r²SCAN with HSE06 band edges predicts that Ir on Ti's site in rutile TiO2 in P42/mnm (remark: further charges may be stable) has a (3+/2+) CTL below the CBM of 2.82 eV, a (2+/+) CTL above the VBM of 1.03 eV and a (2+/+) CTL below the CBM of 2.36 eV.
r²SCAN+rVV10 predicts that ThSe₃ in P2₁/m has an rms displacement u_rms of Th along [100] at T = 298 K of 0.093 Å, a √⟨u_b²⟩ of Th at 298 K of 0.077 Å, an rms thermal displacement of Th atoms parallel to c at 298 K of 0.107 Å, an rms displacement u_rms of Se along [100] at T = 298 K of 0.112 Å, a √⟨u_b²⟩ of Se at 298 K of 0.110 Å and an rms thermal displacement of Se atoms parallel to c at 298 K of 0.125 Å.
GGA-PBEsol gives NbMo₂Cu in P4/mmm a min. optical phonon freq. at Γ (imag. as negative) of 174.7 1/cm.
r²SCAN predicts that Ba₆Ti₅OS₁₅ in C222₁ has an electron band mass of 1.30 m0.
r²SCAN+rVV10 gives KZnNpS₃ in Cmcm an unsigned on-site spin magnetic moment (Np, w/ SOC) of 3.50 μB and a total spin mag. moment incl. SO coupling of 3.87 μB per formula unit.
r²SCAN predicts that SrCuAu₁₁ in C2/m has an electronic DOS at the Fermi energy of 0.24 per eV per atom.
HSE06 gives SnGeSe4 in I-4 a theoretical E_g of 2.22 eV.
optB88-vdW gives Sc3Ni2Zn in P4/mmm an electronic density of states near the Fermi level (within about 0.2 eV) of 0.720 states/eV per atom.
r²SCAN+rVV10 gives tetragonal PbTiO₃(100) on top of cubic BeSe(110) a W_sep of 0.605 J/m², a shortest film–substrate distance of 1.51 Å and a dipole-induced potential shift at the interface of -1.47 eV.
optB88-vdW gives a Fe-for-Ni substitution (FeNi) (8-fold site) in Ni₅Si₃ in P6₃/mcm (1 in 20) (remark: doubtful: it includes the strain energy of another functional's geometry) an energy of substitution of 0.16 eV.
r²SCAN gives Hf₂RhZn in P4/mmm an electronic DOS at the Fermi energy of 0.52 per eV per atom.
r²SCAN predicts that ordered AgGa₀.₅Al₁.₅ in P2₁/m has a real part of the dielectric function at 633 nm of -15 and an optical dielectric constant (imaginary part, 633 nm) of 36.
r²SCAN+rVV10 with HSE06 band edges predicts that a N-for-O substitution (NO) in PdSeO₃ in C2/m (site 4i at 0.11 0 0.87) has a free-to-bound emission linewidth at 300 K (hole capture in charge state -1) of 0.44 eV.
WC predicts that MgYAg₂ in Fm3̄m has an electronic density of states near the Fermi level (within about 0.2 eV) of 0.741 states/eV per atom and a mean Fermi speed of 5.022 10⁵ m/s.
r²SCAN predicts that a (134̄1) slab of Ti₆Ru₇Be in R3̄ has a γ_surf of 2.93 J/m².
In experiments on AuAl (distorted MnP (B31) type, P21/m), the density is 11 g/cm³ (X-ray density, Guinier X-ray diffraction). r²SCAN predicts that AuAl in Pnma has a crystallographic density D_x of 10.80 g cm⁻³, a formation energy ΔE_cp relative to the most competing phases of 4 meV atom⁻¹, a cohesive energy of 3.90 eV/atom and a D(E_F) of 0.23 per eV per atom.